Computed values

When rhombohedral Na₃Ag₃HgF₈ [R-3m] is calculated with r²SCAN, the Bader partial charge averaged over Na sites is 0.90 e, the Bader partial charge averaged over Ag sites is 0.75 e, the Bader partial charge averaged over Hg sites is 1.23 e and the Bader partial charge averaged over F sites is -0.77 e. We ran r²SCAN on Fe5IrPt4 [Pmmm] and found that its Bader partial charge averaged over Fe sites is 0.81 e, its Bader partial charge averaged over Ir sites is -0.76 e and its Bader partial charge averaged over Pt sites is -0.83 e. We ran r²SCAN on La3Rh2Au2Ge4 [Immm] and found that its Bader partial charge averaged over La sites is 1.61 e, its Bader partial charge averaged over Rh sites is -0.67 e, its Bader partial charge averaged over Au sites is -1.14 e and its Bader partial charge averaged over Ge sites is -0.30 e. We ran r²SCAN on orthorhombic Sc₂GeS₄ [Pnma] and found that its Bader partial charge averaged over Sc sites is 1.87 e, its Bader partial charge averaged over Ge sites is 0.95 e and its Bader partial charge averaged over S sites is -1.17 e. We ran r2SCAN+rVV10 on monoclinic Cu₂HgSiTe₃S [Cm] and found that its Bader partial charge averaged over Cu sites is 0.31 e, its Bader partial charge averaged over Hg sites is 0.23 e, its Bader partial charge averaged over Si sites is 1.27 e, its Bader partial charge averaged over Te sites is -0.35 e and its Bader partial charge averaged over S sites is -1.09 e. When rhombohedral RbCeS₂ [R-3m] is calculated with r2SCAN+rVV10, the Bader partial charge averaged over Rb sites is 0.80 e, the Bader partial charge averaged over Ce sites is 1.89 e and the Bader partial charge averaged over S sites is -1.34 e. We ran r2SCAN+U on triclinic Li₅Ni₄MnO₁₀ [P-1] and found that its Bader partial charge averaged over Li sites is 0.90 e, its Bader partial charge averaged over Ni sites is 1.39 e, its Bader partial charge averaged over Mn sites is 1.98 e and its Bader partial charge averaged over O sites is -1.21 e. When triclinic PdSBr₂ [P-1] is calculated with r2SCAN+rVV10, the Bader partial charge averaged over Pd sites is 0.44 e, the Bader partial charge averaged over S sites is -0.05 e and the Bader partial charge averaged over Br sites is -0.20 e. When orthorhombic Ti₃GeC [Pnma] is calculated with r²SCAN, the Bader partial charge averaged over Ti sites is 1.31 e, the Bader partial charge averaged over Ge sites is -1.82 e and the Bader partial charge averaged over C sites is -2.10 e. When Sr2InWO6 [P21/c] is calculated with r2SCAN+U, the Bader partial charge averaged over Sr sites is 1.63 e, the Bader partial charge averaged over In sites is 1.98 e, the Bader partial charge averaged over W sites is 2.86 e and the Bader partial charge averaged over O sites is -1.35 e. We ran r2SCAN+rVV10 on trigonal InGaSeS [P3m1] and found that its Bader partial charge averaged over In sites is 0.77 e, its Bader partial charge averaged over Ga sites is 0.86 e, its Bader partial charge averaged over Se sites is -0.75 e and its Bader partial charge averaged over S sites is -0.89 e. We ran r²SCAN on orthorhombic Bi₆Cr₂O₁₅ [Ccc2] and found that its Bader partial charge averaged over Bi sites is 1.99 e, its Bader partial charge averaged over Cr sites is 2.17 e and its Bader partial charge averaged over O sites is -1.08 e. When cubic Cs₂TlCrCl₆ [Fm-3m] is calculated with r2SCAN+U+rVV10, the Bader partial charge averaged over Cs sites is 0.89 e, the Bader partial charge averaged over Tl sites is 0.78 e, the Bader partial charge averaged over Cr sites is 1.65 e and the Bader partial charge averaged over Cl sites is -0.70 e. When BaLa3Se4 [Cmmm] is calculated with r2SCAN+rVV10, the Bader partial charge averaged over Ba sites is 1.26 e, the Bader partial charge averaged over La sites is 1.59 e and the Bader partial charge averaged over Se sites is -1.51 e. When RhI3 [C2/m] is calculated with r2SCAN+rVV10, the Bader partial charge averaged over Rh sites is 0.29 e and the Bader partial charge averaged over I sites is -0.10 e. We ran r²SCAN on Sc2HfRh5Si2 [P4/mbm] and found that its Bader partial charge averaged over Sc sites is 1.68 e, its Bader partial charge averaged over Hf sites is 1.68 e, its Bader partial charge averaged over Rh sites is -1.23 e and its Bader partial charge averaged over Si sites is 0.56 e.